First-principles data

MgY2CoO6 in R-3, #148
functional: vdW-DF2
remark: other calculations of this phase find no net moment
total magnetic moment: 1.0 μB per formula unit

MnIn2Ti2S6 in C2/m, #12
functional: DFT (r2SCAN)
total magnetic moment: 4.99 μB per formula unit

Cs5Mn2FeO6 in I-42d, #122
functional: PBE+U
remark: another spin order may be lower
total magnetic moment: 5.00 μB per formula unit

Cs3CoBr5 in I4/mcm
functional: rSCAN
total magnetic moment: 3.00 μB per formula unit

Sc2AsSe in P63/mmc, #194
functional: r2SCAN+rVV10
total magnetic moment: 0.00 μB per formula unit

ScZr2Sb in I-4, #82
functional: DFT (r2SCAN)
remark: the magnetic order is undecided
total magnetic moment: 0.58 μB per formula unit

paramelaconite (Cu4O3)
functional: DFT (r2SCAN)
total magnetic moment: 0.00 μB per formula unit

PrPd2Bi2 in P4/nmm, #129
functional: DFT (r2SCAN)
remark: 4f moments left out
total magnetic moment: 0.00 μB per formula unit

Nb4B in R-3m, #166
functional: DFT (r2SCAN)
total magnetic moment: 0.00 μB per formula unit

MoHf2S6 in R-3, #148
functional: hybrid DFT (HSE06)
remark: another spin order may be lower
total magnetic moment: 2.00 μB per formula unit

Ni3GaP3 in Imm2, #44
functional: r2SCAN+rVV10
total magnetic moment: 0.00 μB per formula unit

YCr2Ga in Fm-3m, #225
functional: r2SCAN+rVV10
total magnetic moment: 0.00 μB per formula unit

Bi4O4Se3 in Cm, #8
functional: DFT (r2SCAN)
total magnetic moment: 0.00 μB per formula unit

K2Na3NpO6 in C2/m, #12
functional: DFT (r2SCAN)
total magnetic moment: 0.00 μB per formula unit

AlAsSe3 in Cmc21, #36
functional: rev-vdW-DF2
total magnetic moment: 0.00 μB per formula unit

BaSnS2 in C2/c, #15
functional: DFT (PBEsol)
total magnetic moment: 0.00 μB per formula unit

HfFeCoNi in Pmm2, #25
functional: vdW-DF-cx
remark: another spin order may be lower
total magnetic moment: 3.60 μB per formula unit

MnPtPd2Ni4 in P4mm, #99
functional: DFT (PBEsol)
remark: another spin order may be lower
total magnetic moment: 5.91 μB per formula unit

LuAgS2 in I41md, #109
functional: DFT (r2SCAN)
total magnetic moment: 0.00 μB per formula unit

Sr(PF6)F in P21/m
functional: DFT (r2SCAN)
total magnetic moment: 0.00 μB per formula unit

Be2SnF6 in C2, #5
functional: r2SCAN+rVV10
total magnetic moment: 0.00 μB per formula unit

VFeCoBe in P4/nmm, #129
functional: DFT (r2SCAN)
total magnetic moment: 0.02 μB per formula unit

NaMgRhH6 in F-43m, #216
functional: DFT (r2SCAN)
total magnetic moment: 0.00 μB per formula unit

Mn2Pt5Sn in Pbam, #55
functional: DFT (r2SCAN)
total magnetic moment: 0.00 μB per formula unit